Sr2Rh3CuBi4 in P-4m2; r²SCAN+rVV10; average Bader charge of Sr: 1.41 e; average Bader charge of Rh: -0.80 e; average Bader charge of Cu: -0.13 e; average Bader charge of Bi: -0.08 e
barium calcium nickel silicide (BaCaNi$_{4}$Si$_{2}$) in P$\bar{6}$m2, No. 187; r²SCAN; average Bader charge of Ba: 1.15 e; average Bader charge of Ca: 1.40 e; average Bader charge of Ni: -0.56 e; average Bader charge of Si: -0.15 e
potassium indium tin chloride (KInSnCl$_{6}$) in P312, No. 149; r²SCAN+rVV10; average Bader charge of K: 0.88 e; average Bader charge of In: 1.76 e; average Bader charge of Sn: 1.35 e; average Bader charge of Cl: -0.67 e
Sc-Mg-Pt compound Sc$_{5}$MgPt$_{4}$ in P4/mmm, No. 123; r²SCAN; average Bader charge of Sc: 1.57 e; average Bader charge of Pt: -1.90 e
BaMnSn2Se4 in Cmcm; r²SCAN+rVV10; average Bader charge of Ba: 1.46 e; average Bader charge of Mn: 1.06 e; average Bader charge of Sn: 0.95 e; average Bader charge of Se: -1.10 e
palladium rhodium oxide (PdRhO$_{3}$) in Cmmm, No. 65; r²SCAN; average Bader charge of Pd: 1.09 e; average Bader charge of Rh: 1.55 e; average Bader charge of O: -0.88 e
VMn2Ni9 in P4/mmm; r²SCAN; average Bader charge of V: 1.16 e; average Bader charge of Mn: 0.69 e; average Bader charge of Ni: -0.28 e
La4MgRu in F-43m; r²SCAN; average Bader charge of La: 0.68 e; average Bader charge of Mg: -0.65 e; average Bader charge of Ru: -1.93 e